We ran r2SCAN on orthorhombic SrNiIn4 (space group Cmcm, No. 63) and found that its net magnetic moment per formula unit is 0.00 μB.
We ran PBE+U on hexagonal Rb3FeCo2F9 (space group P6_3/mmc, No. 194) (remark: another spin order may be lower) and found that its net magnetic moment per formula unit is 6.0 μB.
When rhombohedral AuSb3 (space group R-3m, No. 166) is calculated with PBEsol, the net magnetic moment per formula unit is 0.00 μB.
When NbCoSn half-Heusler is calculated with r2SCAN, the net magnetic moment per formula unit is 0.00 μB.
We ran r2SCAN on triclinic TiNb2O7 (space group P-1, No. 2) and found that its net magnetic moment per formula unit is 0.00 μB.
We ran r2SCAN on GdO(OH) (space group Pmn21) and found that its net magnetic moment per formula unit is 0.00 μB.
When trigonal Re2SeTe3 (space group P3m1, No. 156) is calculated with LDA, the net magnetic moment per formula unit is 0.00 μB.
We ran r2SCAN on Li3In2Pb (space group P-3m1) and found that its net magnetic moment per formula unit is 0.00 μB.
We ran r2SCAN+U on triclinic Cr3(PO4)2 (space group P-1, No. 2) and found that its net magnetic moment per formula unit is 0.00 μB.
When orthorhombic GdNi3Sn6 (space group Pmmn, No. 59) is calculated with PBE+U (remark: another spin order may be lower), the net magnetic moment per formula unit is 7.33 μB.
When monoclinic In3GaN4 (space group Cm, No. 8) is calculated with HSE06, the net magnetic moment per formula unit is 0.00 μB.
When CsCl-type PbTe is calculated with r2SCAN+rVV10, the net magnetic moment per formula unit is 0.00 μB.
We ran r2SCAN on tetragonal ErSF (space group P4/nmm, No. 129) (remark: 4f moments left out) and found that its net magnetic moment per formula unit is 0.00 μB.
We ran HSE06 on trigonal MgCd2NiO4 (space group P3m1, No. 156) (remark: another spin order may be lower) and found that its net magnetic moment per formula unit is 2.03 μB.
We ran r2SCAN+U+rVV10 on tetragonal Rb3Ni2MnCl9 (space group P4/mmm, No. 123) and found that its net magnetic moment per formula unit is 0.00 μB.
We ran HSE06 on Cs4IrS4 (space group C2/m) (remark: not the ground state) and found that its net magnetic moment per formula unit is 3.00 μB.
When tetragonal Fe3CoAl4 (space group I4/mmm, No. 139) is calculated with r2SCAN (remark: the magnetic order is undecided), the net magnetic moment per formula unit is 3.25 μB.
When cubic Rb2AgLuCl6 (space group Fm-3m, No. 225) is calculated with HSE06, the net magnetic moment per formula unit is 0.00 μB.
When SbSe2 (space group R-3m) is calculated with r2SCAN+D4, the net magnetic moment per formula unit is 0.00 μB.
We ran r2SCAN+rVV10 on tetragonal Cs2IrCl6 (space group I4/mmm, No. 139) and found that its net magnetic moment per formula unit is 0.00 μB.
We ran r2SCAN+rVV10 on tetragonal MnPt2Ga (space group P4/mmm, No. 123) (remark: not the ground state) and found that its net magnetic moment per formula unit is 4.32 μB.
When rhombohedral Ba6WO6F6 (space group R-3, No. 148) is calculated with r2SCAN, the net magnetic moment per formula unit is 0.00 μB.
We ran r2SCAN+D4 on monoclinic Bi6NbO8Cl7 (space group P2_1/m, No. 11) and found that its net magnetic moment per formula unit is 0.00 μB.
When β-pyrochlore CsOs2O6 is calculated with revTPSS, the net magnetic moment per formula unit is 0.00 μB.
When cubic K4PdPu3O12 (space group Im-3m, No. 229) is calculated with r2SCAN+U, the net magnetic moment per formula unit is 8.0 μB.
When tetragonal BaFe2Se4 (space group I4/m, No. 87) is calculated with HSE06, the net magnetic moment per formula unit is 0.00 μB.
When TiFeCoSi (space group F-43m) is calculated with OFR2 (remark: other calculations of this phase find no net moment), the net magnetic moment per formula unit is 1.0 μB.
When Na2CeScSe4 (space group P2/m) is calculated with r2SCAN+rVV10, the net magnetic moment per formula unit is 1.00 μB.
When tetragonal Cu2MnGaSe4 (space group I-4, No. 82) is calculated with r2SCAN, the net magnetic moment per formula unit is 4.0 μB.
When tetragonal Mn4NiAl5 (space group P4/mmm, No. 123) is calculated with vdW-DF-C09 (remark: other calculations of this phase find no net moment), the net magnetic moment per formula unit is 8.64 μB.
We ran PBE on NaYO2 (space group C2/c) and found that its net magnetic moment per formula unit is 0.00 μB.
When monoclinic Fe2RhBr8 (space group Cm, No. 8) is calculated with r2SCAN+U+rVV10, the net magnetic moment per formula unit is 0.00 μB.